DFT results

C15H17N5S2 (P-1)
functional: r2SCAN+rVV10
E_hull: 202 meV/atom
energy of cohesion: 4.78 eV atom⁻¹
volumetric mass density: 1.48 g/cm^3